Crystal; Space group; Theory; Result
Rh2Ir5Sn6Po2; P-3m1; r2SCAN meta-GGA; unit-cell volume (15 atoms) 314.5 Å³
monoclinic TiMn3RuP4; P21/m; r2SCAN+rVV10; conventional cell volume (18 atoms) 222.7 Å³
monoclinic InGaB2Sb4; Cm; GGA-PBE; "cell volume V 400.8 Å³; number of formula units Z 2"
orthorhombic Zr3RhPt2ZnIn2; Amm2; r2SCAN meta-GGA; "conventional cell volume 334.6 Å³; number of atoms in the cell 18; volume per atom 18.59 Å³"
HgZnO2; R-3m; r2SCAN+D3(BJ); "cell volume V (hexagonal axes) 159.3 Å³; number of formula units Z 3"
monoclinic SnPt2S2Se4; C2; r2SCAN+rVV10; "cell volume 415.5 Å³; number of atoms in the cell 18"
L12 Fe3Pt; Pm-3m; r2SCAN meta-GGA; "unit cell volume 52.56 Å³; number of atoms in the cell 4"
cubic LaPd; Fm-3m; r2SCAN meta-GGA; "cell volume (8 atoms) 218.8 Å³; volume per atom 27.35 Å³"
chalcopyrite AgInS2; I-42d; r2SCAN meta-GGA; "unit cell volume (16 atoms) 393.4 Å³; volume per atom 24.59 Å³"
tetragonal NaPb7S8; P4/mmm; r2SCAN meta-GGA; cell volume (16 atoms) 411.7 Å³
tetragonal Ag2InGaSe4; I-4; PET-MAD-S 1.6+D3(BJ) (machine-learned potential); unit-cell volume (16 atoms) 414.7 Å³
BaSi(PO4)2; C2/m; r2SCAN+rVV10; cell volume V (24 atoms) 295.0 Å³